Lu₃AlTeO₁₂B₂ (space group R3)
functional: HSE
total magnetic moment per atom: 0.00 μB/atom

intermetallic Zr₃Al (space group Pm3̄m)
functional: revTPSS
total magnetic moment per atom: 0.00 μB/atom